Calculated properties

Ca2LaTaO6 (R-3) was studied in r2SCAN+rVV10, where its conventional cell volume (hexagonal axes, 30 atoms) equals 429.6 Å³ and its volume per atom equals 14.32 Å³.
Within r²SCAN, zinc hydroxide fluoride (Zn(OH)F) (Pnma) is found to have a conventional cell volume (16 atoms) of 149.3 Å³.
CsHgSbSe3 (Cmc2_1) was studied in r2SCAN+rVV10, where its conventional cell volume equals 763.0 Å³, its number of formula units Z equals 4 and its volume per atom equals 31.79 Å³.
W5Mo (Cmmm) was studied in MACE-MPA-0 (machine-learned potential), where its conventional cell volume equals 191.4 Å³ and its number of formula units Z equals 2.
Within r²SCAN, Ce4CuIn3 (P4/mmm) is found to have a conventional cell volume (Z = 1) of 196.8 Å³.
full-Heusler Ru2TiSn was studied in MS2, where its conventional cell volume (16 atoms) equals 241.0 Å³.
Within r²SCAN, baryte (barium sulphate) is found to have a conventional cell volume (24 atoms) of 351.8 Å³ and a volume per atom of 14.66 Å³.
Within r2SCAN+rVV10, Rb3BiBr6 (Pnma) is found to have a conventional cell volume of 2953 Å³, a number of atoms in the cell of 80 and a volume per atom of 36.91 Å³.
Within r2SCAN+rVV10, cristobalite-like germanium(IV) selenide (I-42d) is found to have a conventional cell volume (Z = 4) of 323.6 Å³.
Bi3SbSe2Te4 (Pm) was studied in PET-OMAD-S+D3(BJ) (machine-learned potential), where its conventional cell volume (10 atoms) equals 293.6 Å³.
CaAs2I8 (P-1) was studied in r2SCAN+rVV10, where its conventional cell volume equals 429.8 Å³ and its number of atoms in the cell equals 11.
Within r²SCAN, Cu2GaAlS4 (I-4) is found to have a conventional cell volume of 295.6 Å³, a number of formula units Z of 2 and a volume per atom of 18.47 Å³.
Within BEEF-vdW, TaW2Rh (Fm-3m) is found to have a conventional cell volume of 260.4 Å³ and a number of atoms in the cell of 16.
Within PET-OMAD-S (machine-learned potential), MgZnSi2O6 (R3) is found to have a conventional cell volume (hexagonal axes) of 268.0 Å³ and a number of formula units Z of 3.
Within SevenNet-l3i5 (machine-learned potential), IrPdSi (P4/nmm) is found to have a conventional cell volume (Z = 2) of 86.81 Å³.
Within PET-OMAD-S (machine-learned potential), Al4Sb3P (P-43m) is found to have a conventional cell volume of 213.5 Å³, a number of formula units Z of 1 and a volume per atom of 26.68 Å³.
Within r²SCAN, InScCu4 (F-43m) is found to have a conventional cell volume (24 atoms) of 345.1 Å³.
α-NaVO3 (C2/c) was studied in r2SCAN+rVV10, where its conventional cell volume equals 537.2 Å³, its number of formula units Z equals 8 and its volume per atom equals 13.43 Å³.
Within r2SCAN+rVV10, Bi2OS2 (Ibam) is found to have a conventional cell volume of 433.0 Å³, a number of atoms in the cell of 20 and a volume per atom of 21.65 Å³.
HfTiTe3Se (P1) was studied in r2SCAN+D3(BJ), where its conventional cell volume equals 167.4 Å³, its number of atoms in the cell equals 6 and its volume per atom equals 27.90 Å³.
ordered CdS0.75Se0.25 (I4/mmm) was studied in PET-MAD-S 1.6 (machine-learned potential), where its conventional cell volume equals 334.1 Å³, its number of atoms in the cell equals 16 and its volume per atom equals 20.88 Å³.
CdMnWI7 (C2/m) was studied in r2SCAN+U+rVV10, where its conventional cell volume (Z = 4) equals 1464 Å³.
Within SevenNet-0 (machine-learned potential), La3RhAl3Sn2 (P-62m) is found to have a conventional cell volume of 222.2 Å³ and a number of atoms in the cell of 9.
Within PET-OMat-S (machine-learned potential), Pt4Pd2GeSi2 (Immm) is found to have a conventional cell volume of 290.8 Å³ and a number of atoms in the cell of 18.
Within r²SCAN, SnCN2 (P6_3/mmc) is found to have a conventional cell volume (8 atoms) of 131.4 Å³ and a volume per atom of 16.42 Å³.
CaNiPN (P4/nmm) was studied in GGA-PBEsol, where its conventional cell volume (8 atoms) equals 105.9 Å³ and its volume per atom equals 13.24 Å³.
Within PET-MAD-S 1.6 (machine-learned potential), AuCdSn2 (P-3m1) is found to have a conventional cell volume of 100.5 Å³ and a number of atoms in the cell of 4.
fluorite-type CoSi2 (Fm-3m) was studied in CHGNet 0.3.0 (machine-learned potential), where its conventional cell volume equals 154.3 Å³ and its number of formula units Z equals 4.
Sc6ZnTe2 (P-62m) was studied in PET-OMat-S (machine-learned potential), where its conventional cell volume equals 203.1 Å³, its number of formula units Z equals 1 and its volume per atom equals 22.56 Å³.
carbon (C) (Fd-3m) was studied in LDA, where its conventional cell volume equals 44.07 Å³ and its number of atoms in the cell equals 8.
Be3Se2S (C2/m) was studied in HSE06+D3, where its conventional cell volume equals 421.7 Å³ and its number of formula units Z equals 4.
Within GGA-PBEsol, ordered Ta0.75Nb0.25Pt (Fmm2) is found to have a conventional cell volume of 509.9 Å³ and a number of atoms in the cell of 32.